[HSE] Ca₂EuSbBr₃ (P4/mmm, tetragonal): calculated least direct gap = 1.63 eV
[HSE] KBa₃VAs₄ (P4̄3n, cubic): calculated least direct gap = 1.39 eV
[HSE] Cs₂NaAmCl₆ elpasolite: calculated least direct gap = 3.08 eV
[HSE] C32H26N2O12 (P-1): calculated least direct gap = 1.64 eV, calculated band gap with spin-orbit coupling = 1.64 eV